Simulation summary

[r2SCAN] perovskite-type ErRh3B: G-modulus = 96.8 GPa, modulus of elasticity = 250 GPa, Poisson's ratio = 0.29, D_calc = 11.3 g/cc, bulk modulus of elasticity = 200 GPa, Ranganathan–Ostoja-Starzewski anisotropy index = 0.37
[r2SCAN] La2Pt3AlSi4 [P-4m2]: G-modulus = 57.0 GPa, modulus of elasticity = 150 GPa, Poisson's ratio = 0.32, D_calc = 9.05 g/cc, bulk modulus of elasticity = 139 GPa
[r²SCAN+rVV10] tetragonal Nd2BiN [#129]: G-modulus = 27 GPa, modulus of elasticity = 72 GPa
[r2SCAN] rock-salt erbium arsenide: G-modulus = 61.8 GPa, modulus of elasticity = 150 GPa, Poisson's ratio = 0.21, D_calc = 8.48 g/cc, bulk modulus of elasticity = 85.9 GPa, Ranganathan–Ostoja-Starzewski anisotropy index = 0.45
[r2SCAN] defect chalcopyrite cadmium thiogallate [#82]: G-modulus = 23 GPa, modulus of elasticity = 59 GPa
[r2SCAN] monoclinic CuMg(SeO4)2 [#14]: G-modulus = 37.4 GPa, modulus of elasticity = 92.7 GPa, Poisson's ratio = 0.24, D_calc = 4.11 g/cc, bulk modulus of elasticity = 51.8 GPa, Ranganathan–Ostoja-Starzewski anisotropy index = 0.83
[r²SCAN+U] CaFe2O4 [P21]: G-modulus = 30 GPa, modulus of elasticity = 72 GPa
[r2SCAN] rhombohedral LaMgAu4Zn2 [#166]: G-modulus = 28.7 GPa, modulus of elasticity = 77.9 GPa, Poisson's ratio = 0.36, D_calc = 11.5 g/cc, bulk modulus of elasticity = 90.7 GPa, Ranganathan–Ostoja-Starzewski anisotropy index = 1.3